With PET-MAD-S 1.6 (machine-learned potential), we obtain for Cd3PbSn2S6 (Pm) a cell volume per atom of 23.1 Å³/atom.

Calculations on a Te_Sb center in BiSb₃Te₆ (R3̄m, rhombohedral) with HSE (remark: further charges may be stable) yield a transition level ε(−/+) measured from the VBM of 0.34 eV and a transition level ε(−/+) measured down from the CBM of 0.18 eV.

Calculations on the La-Sc-Au-Zn compound LaSc₂Au₄Zn (R3̄m, rhombohedral) with r²SCAN yield a (ρλ)_max (worst transport axis) of 19.7 ×10⁻¹⁶ Ω m².

Calculations on Y2Pt2Sn (P4/mbm) with r²SCAN yield a formation energy per atom of -1.21 eV/atom.

Calculations on the Zr-Mo-Pd compound Zr₄MoPd₃ (P4/mmm, tetragonal) with r²SCAN yield a CIE L* of 78, an a* of 3, a b* coordinate in CIELAB colour space of 12 and a C* value in CIELAB color space of 12.

Calculations on a V_Sr center in aragonite-type strontium carbonate with HSE (remark: further charges may be stable) yield a transition level ε(−/0) measured from the VBM of 1.16 eV, a transition level ε(−/0) measured down from the CBM of 5.28 eV, a transition level ε(2−/−) measured from the VBM of 1.23 eV and a transition level ε(2−/−) measured down from the CBM of 5.21 eV.

With HSE, we obtain for the zinc scandium sulfide ZnSc₂S₄ (Imma, orthorhombic) a computed energy band gap of 2.09 eV. Experiment gives ZnSc2S4 (spinel, Fd-3m) an optical gap of 2.1 eV (optical absorption).

Calculations on AsBiSe₃ (R3m, rhombohedral) with r2SCAN+rVV10 and r2SCAN yield a wavenumber ν̃ of the most intense IR line of 31 cm-1, an intensity of the strongest IR band of 2390 km/mol, a total infrared absorption intensity of 4140 km/mol and a highest polar longitudinal optical phonon frequency of 221 cm-1.

Calculations on hexagonal diamond Si (P63/mmc) (+2% biaxial strain in the (11-20) plane) with HSE yield a minimum optical phonon frequency ω_min at the Γ point (imaginary modes negative) of 115.5 cm-1.

Calculations on the Hf₅Te₄(110)/NbIr(100) interface with r2SCAN+rVV10 yield a work of separation of 2.83 J/m^2, a smallest cross-interface atomic separation of 2.57 angstrom and a work function difference (Hf₅Te₄ minus NbIr) of -0.97 eV.

With r²SCAN, we obtain for a (110)-oriented surface of Zr-Co compound Zr₂Co (I4/mcm, tetragonal) (terminated by Zr over 2 Co) an E_vac − E_F of 3.33 eV.

Calculations on the lanthanum ruthenium silicide La₃Ru₂Si₄ (C2/m, monoclinic) with r²SCAN yield an average interband ε₂ between 800 and 2500 nm of 31.